Calculated properties

[v2-sregTM] Sc2CoIn [P4/mmm, no. 123], -1.5% biaxial strain in the (100) plane: D(E) averaged from about 0.2 eV below to about 0.2 eV above EF = 0.452 states/eV per atom, Fermi-surface average of vF = 4.453 10⁵ m/s, near-EF spin polarization = 9.01 %, maximum local spin moment = 1.286 μB
[DFT (r2SCAN)] HfZrO4 (HZO) [Pc, no. 7], substitutional Mg on the Hf site adjacent to substitutional Y on the Hf site, an ordered alloy (remark: the host may rearrange around Mg_Hf–Y_Hf(+1); Mg_Hf–Y_Hf can rearrange into a lower defect): donor level (+/0) above Ev = -0.09 eV
[r²SCAN+D4] YTe2S [Cmcm, no. 63]: interlayer slip barrier per unit area = 3.63 meV/Å², barrier height for layer gliding (at the higher-barrier gap where there are two) = 3.63 meV/Å²
[DFT (r2SCAN)] Ca2MgIn6 [P6/mmm]: Im ε_inter at ħω = 3 eV = 9.2, Im ε_inter at ħω = 5 eV = 3.4
[DFT (r2SCAN)] Y4GeSiC [Cmcm, no. 63]: optical reflectivity R at 450 nm = 40 %, optical reflectivity R at 550 nm = 47 %, optical reflectivity R at 633 nm = 46 %, optical reflectivity R at 650 nm = 46 %
[PET-OMat-S (machine-learned potential)] AlMo2Mn [F-43m, no. 216] (remark: not the ground state): G_Hill = 69.75 GPa, VRH Young's modulus = 182.2 GPa, C11 = 217.3 GPa, C12 = 126.1 GPa, C44 = 92.72 GPa, Hill-averaged Poisson ratio = 0.306
[DFT (r2SCAN)] Zr2VFe3 [R-3m, no. 166]: net spin moment = 0.65 Bohr magnetons per atom
[DFT (r2SCAN)] CdHgSe2 [R3m, no. 160]: C44 = 12.40 GPa, Hill-averaged Poisson ratio = 0.372, polycrystalline longitudinal sound velocity = 3.244 km s⁻¹, polycrystalline transverse sound velocity = 1.464 km s⁻¹, Debye temperature from elastic constants = 159.4 K
[DFT (r2SCAN)] GaAlN2 [Pna21, no. 33], (010) surface plane, 12.6 Å film: calculated bandgap energy = 2.99 eV
[DFT (r2SCAN)] amorphous Ta56Zr44 oxide (remark: a learned potential made the glass): ε(0) = 21.644
[DFT (r2SCAN)] glaserite-type Rb3NaRu2O8: electron eff. mass (ab plane) = 9.3 m_0, me* along c = 9.3 m_0
[DFT (r2SCAN)] CuInF6 [R-3], at 300 K: intragrain lattice thermal conductivity along a for a grain size of 100 nm = 4.3 W/m·K, lattice thermal conductivity along the b axis within a single 100 nm grain = 4.3 W/m·K, lattice contribution to the thermal conductivity along c within one grain of size 100 nm = 5.9 W/m·K
[DFT (r2SCAN)] Y4Al5Si2 [P2/m, no. 10]: real part of the dielectric function at 633 nm = -0.56, ε″(633 nm) = 20
[SevenNet-0 (machine-learned potential)] Sr8RuIr3 [Pm-3m, no. 221], +2% uniaxial strain along [111]: cell volume per atom = 32.9 Å3/atom
[DFT (r2SCAN)] Ba2Ta2O7 [C2/m]: electron Fröhlich coupling constant = 2.71, stabilisation energy of the electron polaron = 129 meV, electron-polaron mass m_pol = 0.95 m_0, ⟨ħω_LO⟩ = 46 meV
[r²SCAN+rVV10] C9H14O4S [P-1, no. 2]: convex hull distance ΔE_hull = 199 meV atom⁻¹, cohesive energy (E_coh) = 4.49 eV atom⁻¹, ρ_calc = 1.52 g/cm³
[r²SCAN+rVV10] KMnF2Cl2 [C2/m, no. 12], neutral F vacancy defect, 24-atom cell (remark: not the ground state): cell spin magnetic moment = 17 μB, maximum local spin moment = 4.107 μB
[Boltzmann equation in the hybrid HSE06] ScAsS [Pnma, no. 62], temperature: 300 (remark: without scattering by electrons, k-mesh untested): orientation-averaged phonon thermal conductivity at 300 K calculated with the HSE06 hybrid functional = 8.94 W/m·K, smallest principal value of the HSE06 BTE lattice thermal conductivity tensor at 300 K = 3.69 W/m·K, ratio of κL along the most conductive direction to that along the least conductive at 300 K (Boltzmann transport, HSE06) = 3.29
[DFT (r2SCAN)] WFe14Ge [Cmmm]: net spin moment = 2.17 Bohr magnetons per atom
[DFT (r2SCAN)] ScAgSn2 [P4/mmm, no. 123]: 400–700 nm absorption cross section per volume of a sphere in water in the small-particle limit = 15 μm²/μm³, 700–1350 nm absorption cross section per volume of a sphere in water in the small-particle limit = 4.7 μm²/μm³
[r²SCAN+rVV10 and r²SCAN] Cu2CrS4 [I-42m, no. 121]: electron Fröhlich coupling constant = 0.154, stabilisation energy of the electron polaron = 7.1 meV, electron-polaron mass m_pol = 1.8 m_0, Fröhlich coupling constant α for holes = 0.120, E_bind of the hole polaron = 5.5 meV, hole polaron effective mass = 0.92 m_0
[r²SCAN with HSE06 band edges] Mg2InSbN4 [Pmn21, no. 31], substitutional Al on the Mg site, in equilibrium with the phases into which the crystal would decompose: ΔHf (EF = E_VBM + Eg/2) = -0.15 eV
[r²SCAN with HSE06 band edges] Rb2Bi2(SeO3)3F2 [Cm, no. 8], F vacancy defect, in the growth that favours it most (remark: further charges may be stable): ΔHf (EF = E_VBM + Eg/2) = 0.92 eV
[r²SCAN + SOC] BrCl [Cmcm], holes: 900 K Seebeck coefficient when doped to 1e+18 carriers per cubic centimeter = 790 μV K⁻¹, 900 K Seebeck coefficient when doped to 1e+19 carriers per cubic centimeter = 592 μV K⁻¹, 900 K Seebeck coefficient when doped to 1e+20 carriers per cubic centimeter = 395 μV K⁻¹, 900 K Seebeck coefficient when doped to 1e+21 carriers per cubic centimeter = 207 μV K⁻¹